Computed values

tetragonal TiZn$_{2}$Si in P4/mmm
functional: r2SCAN meta-GGA
reflectance at 450 nm: 50 %
reflectance at 550 nm: 50 %
reflectance at 633 nm: 49 %
reflectance at 650 nm: 49 %